When Mo2ReSSe5 (Cm) (at 8 GPa) is calculated with r2SCAN+D3(BJ), the maximum first-shell Se–neighbour separation r_max is 2.512 Å and the volume change is -10.64 %.